First-principles data

BaHfAs2O6 (space group P-3m1) was studied in GGA-PBEsol, where its mass density equals 4.99 g cm⁻³.

NiMnS2 (nickel manganese sulfide) (space group R-3m) was studied in r²SCAN, where its mass density equals 4.77 g cm⁻³, its energy relative to competing phases equals 40 meV atom⁻¹ and its cohesive energy equals 4.21 eV per atom.